First-principles data

r²SCAN predicts that CaAl₂Ga₂O₇ in P-1 has a unit cell volume of 311.1 Å³, a number of atoms in the cell of 24 and a volume per atom of 12.96 Å³.
HSEsol gives Ta₂MnVPt₄ in Cmmm a volume of the unit cell (Z = 2) of 238.7 Å³ and a volume per atom of 14.92 Å³.
GGA-PBEsol gives Y3Sc7 in C2/m a unit-cell volume of 513.4 Å³, a number of atoms in the cell of 20 and a volume per atom of 25.67 Å³.
HSE03 predicts that NiAgCu₃ in R3m (remark: doubtful) has a unit cell volume (hexagonal axes, Z = 3) of 198.6 Å³.
PET-OMat-S (machine-learned potential) gives K₃RbAg₂Bi₂ in Pm a unit-cell volume of 307.6 Å³ and a number of formula units Z of 1.
GGA-PBEsol predicts that fcc elemental cadmium has a unit cell volume (4 atoms) of 82.69 Å³.
r2SCANh gives Zn₈Ga₁₅Ge₈SbN₃₂ in I-4 a volume of the unit cell (Z = 2) of 1468 Å³ and a volume per atom of 11.47 Å³.
r2SCAN+rVV10 gives Sr₂Ca₅Zn₂As₂Se₆ in P-3m1 a volume of the conventional unit cell of 428.9 Å³ and a number of atoms in the cell of 17.
PET-MAD-S 1.6 (machine-learned potential) predicts that La₂HfZrO₇ in Cm has a volume of the unit cell (Z = 2) of 397.1 Å³ and a volume per atom of 18.05 Å³.
AM05 predicts that Zr₂ZnN in P6₃/mmc has a volume of the conventional unit cell (8 atoms) of 127.5 Å³.
GGA-PBEsol gives PdCo₂Pt₅Ni₂ in P2/m a volume of the unit cell (10 atoms) of 133.1 Å³.
r²SCAN predicts that LiBrO4 in I-4 has a unit cell volume of 202.0 Å³ and a number of formula units Z of 2.